{"compound": "NaAgMgBr₄", "space_group": "Imma, #74", "method": "r2SCAN+rVV10", "volume [Å³ per atom]": 27.4}
{"compound": "SnTe₃", "space_group": "P3̄m1, #164", "method": "r2SCAN+rVV10", "volume [Å³ per atom]": 32.3}
{"compound": "CsHICl", "space_group": "Pm, #6", "method": "r2SCAN+rVV10", "volume [Å³ per atom]": 38.9}
{"compound": "Na4NpSb3Te8", "space_group": "R-3m", "method": "r2SCAN+rVV10", "volume [Å³ per atom]": 31.5}